Formula	Symmetry	Method	Temperature derivative of thermal pressure in the a direction at 300 K [MPa/K]	Compressive thermal stress along b per unit temperature rise in a fixed cell at 300 K [MPa/K]	Temperature derivative of thermal pressure in the c direction at 300 K [MPa/K]
kagome-staircase Mn3V2O8	-	r²SCAN+U	3.3	2.4	2.3
ilmenite-type ZnGeO3	R-3	r2SCAN meta-GGA	4.6	4.6	4.7
MnP-type PdGe	Pnma	r2SCAN meta-GGA	5.1	4.3	5.6
Cu2GeS3	Imm2	r2SCAN meta-GGA	2.8	2.8	2.8
Mg2Rh	I4/mmm	r2SCAN meta-GGA	3.3	3.3	1.9